DFT results

crystal	space group	case	method	remark	binding energy of a single interstitial H atom [eV]	effective volume of one added hydrogen atom [Å³]	change in total cell magnetisation on addition of one hydrogen atom [Bohr magnetons]
MgZrAs$_{2}$	I4$_{1}$/amd, no. 141	interstitial H (H$_{i}$)	r2SCAN meta-GGA	-	-1.08	2.6	0.00
Rh$_{2}$BeSi	Fm$\bar{3}$m, no. 225	interstitial H (H$_{i}$)	r2SCAN meta-GGA	-	-1.89	4.4	0.00
TaV$_{2}$B$_{6}$	P6/mmm, no. 191	interstitial H (H$_{i}$)	r2SCAN meta-GGA	-	-2.29	3.0	1.72
SmLu2Pd2	R3	interstitial H	r2SCAN meta-GGA	4f moments left out	0.87	-1.7	0.00
TbThAl4	F-43m	interstitial H	r2SCAN meta-GGA	4f moments left out	-0.23	3.6	0.00
ScCo$_{2}$SiC	Cmcm, no. 63	interstitial H (H$_{i}$)	r2SCAN meta-GGA	-	-0.64	2.3	0.00